Calculated properties

## Al₃InP₄ (P4̄3m), Zn_In defect
r²SCAN, against HSE06's band edges results
acceptor ionisation energy (E_A − E_V): 0.19 eV
deepest defect level measured from the nearest band edge: 0.19 eV

## cinnabar-type HgSe, Ag_Hg defect
r²SCAN+rVV10, against HSE06's band edges results
acceptor ionisation energy (E_A − E_V): 0.19 eV
deepest defect level measured from the nearest band edge: 0.19 eV

## Cu₃PS₄ (Pmn2₁), Vac_Cu defect
a hydrogen-like model (on r²SCAN+rVV10's band mass) results
remark: a hydrogen-like estimate
acceptor ionisation energy (E_A − E_V): 0.11 eV
deepest defect level measured from the nearest band edge: 0.11 eV

## SnGe₄Te₄Se (R3m), Sb_Se defect
a hydrogen-like model (on r²SCAN's band mass) results
remark: a hydrogen-like estimate
acceptor ionisation energy (E_A − E_V): 0.00 eV
deepest defect level measured from the nearest band edge: 0.00 eV

## Mg2SnSiN4 (Pc), Al on Sn's site
r²SCAN+rVV10, against HSE06's band edges results
acceptor ionisation energy (E_A − E_V): 0.93 eV
deepest defect level measured from the nearest band edge: 0.93 eV

## CdI2-type SiS₂, N_S defect
r²SCAN+rVV10, against HSE06's band edges results
acceptor ionisation energy (E_A − E_V): 1.07 eV
deepest defect level measured from the nearest band edge: 1.07 eV

## Cd5Se4S (P3m1), Ag on Cd's site
r²SCAN+rVV10, against HSE06's band edges results
acceptor ionisation energy (E_A − E_V): 0.84 eV
deepest defect level measured from the nearest band edge: 0.73 eV